[r²SCAN] LaScNi2Ga2 (P-3m1): principal EFG component Vzz at the La site = -9.45 ×10²¹ V/m², EFG asymmetry parameter η at the La site = 0.00, modulus of the lanthanum nuclear quadrupole coupling e²Qq/h = 47.1 MHz, maximum lanthanum nuclear quadrupole resonance (NQR) frequency = 10.1 MHz, principal EFG component Vzz at the Sc site = 1.79 ×10²¹ V/m², EFG asymmetry parameter η at the Sc site = 0.00
[r2SCAN+rVV10 with HSE06 band edges] Cu3TaTe4 (P-43m), Ta vacancy: number of unpaired electrons in the +1 charge state = 0.00, number of unpaired electrons in the 0 charge state = 1, number of unpaired electrons in the -1 charge state = 2, number of unpaired electrons in the -2 charge state = 3
[GGA-PBEsol] monoclinic CdMg3ZnS2Te3 (Cm, No. 8): lowest q = 0 optical phonon frequency ν_opt (minus sign if imaginary) = 39.85 1/cm
[r²SCAN] monoclinic RbCrUO6(OH)·H2O (P21/c, No. 14): C46 = 1.7 GPa
[HSE] ZnO (F-43m), Ni substituting for Zn, 1 in 27 (remark: doubtful): calculated largest gap near EF = 1.381 eV; vs measured: undoped ZnO (zinc blende, F-43m): band gap = 3.27 eV
[r²SCAN] SrPtAg (P21/c): imaginary part of the interband dielectric function at 0.5 eV = 41, imaginary part of the interband dielectric function at 0.75 eV = 36, imaginary part of the interband dielectric function at 1 eV = 25, imaginary part of the interband dielectric function at 1.25 eV = 19, imaginary part of the interband dielectric function at 1.5 eV = 14, imaginary part of the interband dielectric function at 2 eV = 12
[GGA-PBEsol] tetragonal NbPtAl2 (P4/mmm, No. 123), +1.5% [001] uniaxial strain: electronic DOS in a window of about ±0.2 eV centered on the Fermi energy = 0.466 states/eV per atom, Fermi-surface average of vF = 4.259 10⁵ m/s, tension-positive uniaxial stress = 0.189 GPa
[PET-OMat-S (machine-learned potential)] tetragonal VNb2 (I4/mmm, No. 139), cell parameters taken from VMo2 (remark: without LO-TO splitting): highest-frequency Γ mode without LO–TO splitting = 251 1/cm
[GGA-PBEsol] monoclinic CrAgTe4 (P2/m, No. 10) (remark: not the ground state): formation energy per atom = -0.06 eV per atom
[r²SCAN] rhombohedral Ba2CoGa (R3m, No. 160), +0.5% [11-20] uniaxial strain: lowest q = 0 optical phonon frequency ν_opt (minus sign if imaginary) = 30.70 1/cm
[r²SCAN] tetragonal TlCuMnS2 (I-4m2, No. 119): shortest Cu–S bond length = 2.39 Å, shortest Mn–S bond length = 2.39 Å, shortest Tl–S bond length = 3.41 Å
[r2SCAN+rVV10 with HSE06 band edges] ScAlN2(010) (Pmc21) [wurtzite (10-10)]/PrScO3(001) (Pnma) heterojunction (remark: 4f levels left out): valence band step from PrScO3 to ScAlN2 = 2.23 eV, conduction band step from PrScO3 to ScAlN2 = 0.38 eV